Calculated properties

## MgCu3Ga2 (space group P63/mmc)
PET-OMat-S (machine-learned potential) results
unit cell volume: 174.7 Å³
number of atoms in the cell: 12

## Ga2InAlSb3As (space group Pm)
PET-MAD-S 1.6 (machine-learned potential) results
unit cell volume: 231.4 Å³
number of formula units Z: 1

## AlPt2La (space group R-3m)
r²SCAN results
unit cell volume (hexagonal axes): 251.0 Å³
number of atoms in the cell: 12
volume per atom: 20.92 Å³

## Al4RhIr (space group C2/m)
MACE-MPA-0 (machine-learned potential) results
unit cell volume: 170.5 Å³
number of formula units Z: 2

## AlGa3In2SbAs5 (space group Cm)
GGA-PBEsol results
unit cell volume (Z = 2): 610.1 Å³

## Sr2PBr (space group I4_1/amd)
GGA-PBEsol results
unit cell volume (Z = 4): 484.4 Å³

## MoP2 (space group Cmc2_1)
GGA-PBEsol results
unit cell volume: 172.6 Å³
number of atoms in the cell: 12

## TiBe (space group R-3m)
r²SCAN results
unit cell volume (hexagonal axes, Z = 3): 75.40 Å³
volume per atom: 12.57 Å³